First-principles data

rhombohedral SnPbTe2 (space group R3m, rhombohedral), nitrogen at the tellurium position (NTe), Wyckoff site 3a, (x, y, z) = (0, 0, 0.77), atomic chemical potentials minimizing the defect formation energy by r²SCAN+rVV10 with HSE06 band edges => formation energy with Fermi level at valence band top (charge 0) 2.66 eV, formation energy with Fermi level at valence band top (charge -1) 2.67 eV